Compound  Space group  Case  Theory  Energy relative to the unstrained cell [meV/atom]  Uniaxial stress, positive in tension [GPa]
ScZnAlO4  R3m  -1.2% uniaxial strain along [0001]  MACE-MPA-0 (machine-learned potential)  1.030  -2.466